Computed values

We ran PBEsol with spin–orbit coupling on CoPtO2 (R-3m) and found that its λep is 0.06, its percentage of the electron-phonon coupling constant λ from the three lowest branches is 95 %, its superconducting transition temperature is 0.00 K, its superconducting Tc from anisotropic theory is 0.00 K, its renormalized Sommerfeld coefficient γ0(1 + λep) is 0.96 mJ/(K² mol of formula units) and its N_↑(EF) + N_↓(EF) is 0.10 per eV per atom.
When a sheet of Ag2BrI (two layers, turned 180°, I over Ag) is calculated with r2SCAN+D3(BJ), the adhesion energy between the two layers is 0.235 J/m2.
When Re3B (Cmcm) is calculated with RPBE (remark: from a calculation that gave no moduli), the elastic stiffness c11 is 568 GPa, the elastic stiffness c12 is 254 GPa, the elastic stiffness c13 is 250 GPa, the elastic stiffness c33 is 526 GPa, the elastic stiffness c44 is -46.2 GPa and the elastic stiffness c66 is 225 GPa.
When SrCuCr2O8 (P-1) is calculated with r2SCAN meta-GGA, the calculated direct band gap is 0.99 eV.
We ran r2SCAN+rVV10 on Ca5Bi3F (I4/mcm) and found that its Pugh ratio (K/G) is 1.52, its longitudinal sound velocity is 3.74 km s⁻¹, its shear-wave speed cs is 2.21 km s⁻¹, its Debye-averaged speed of sound is 2.45 km s⁻¹, its θD is 239 K and its amorphous limit of the lattice thermal conductivity is 0.49 W/m-K.
We ran r2SCAN with spin–orbit coupling on tetraindium tritelluride (In4Te3) (Pnnm) (remark: The undoped crystal's own electrons and holes change the coefficient by 10 μV/K or more up to 10¹⁸ per cm³ at 600 K and up to 10¹⁹ at 900 K, and the second set's often at heavier doping and lower temperature too. Those values, of which some even have their sign reversed, hang on the gap, and on giving electrons and holes the same relaxation time. r2SCAN usually makes a gap too narrow. HSE06 gives these bands a gap of 0.44 eV) and found that its intrinsic Seebeck coefficient along the c axis at 300 K is -244 μV K⁻¹, its intrinsic Seebeck coefficient along the c axis at 600 K is -74 μV K⁻¹ and its intrinsic Seebeck coefficient along the c axis at 900 K is -24 μV K⁻¹.
We ran r2SCAN meta-GGA on Ba(BF4)F (P21) and found that its density ρ is 4.27 g/cm³, its signed distance to the hull of all other phases (positive above) is -5 meV/atom and its cohesive energy per atom is 5.46 eV per atom.
We ran r2SCAN+rVV10 on (NH4)2SrFe(CN)6 (P21/c) and found that its iron 3d occupation number per atom is 6.8, its mean energy of the filled iron 3d states measured from the valence band edge is -1.40 eV, its carbon 2p occupation number per atom is 2.4, its mean energy of the filled carbon 2p states measured from the valence band edge is -3.81 eV, its nitrogen 2p occupation number per atom is 3.9 and its mean energy of the filled nitrogen 2p states measured from the valence band edge is -4.63 eV.